Computed values

Na₂MnSnI₆ (space group R3); r²SCAN+U+rVV10; in-plane (ab) electron effective mass: 1.7 mₑ; c-axis electron effective mass: 1.2 mₑ
KNaCdTe₂ (space group I4̄m2); r²SCAN+rVV10; in-plane (ab) electron effective mass: 0.21 mₑ; c-axis electron effective mass: 0.16 mₑ
Er₃B₅O₁₂ (space group Pmna); DFT (r2SCAN); electron effective mass along b: 1.4 mₑ; electron effective mass along [100]: 1.5 mₑ; c-axis electron effective mass: 2.0 mₑ
C₁₄H₁₅ClO₂S (space group P1̄); r²SCAN+rVV10; effective mass of electrons at an angle of 2° to the crystallographic a axis: 2.1 mₑ; effective mass of electrons at an angle of 6° to the crystallographic b axis: 6.6 mₑ; effective electron mass at 6° to the ab-plane normal: 25 mₑ
K2Sc2USe6 (space group C2/m); r²SCAN+rVV10; electron effective mass along [100]: 9.4 mₑ; electron effective mass along b: 11 mₑ
Ag₃SbSe₂S₂ (space group C2); r²SCAN+rVV10; effective electron mass at 30° to the ab-plane normal: 0.14 mₑ; electron effective mass along b: 0.22 mₑ; effective mass of electrons at an angle of 30° to the crystallographic a axis: 0.28 mₑ
ordered SnTe₀.₅Se₁.₅ (space group Pm); r²SCAN+rVV10; c-axis electron effective mass: 0.26 mₑ; electron effective mass along [100]: 0.50 mₑ; electron effective mass along b: 0.55 mₑ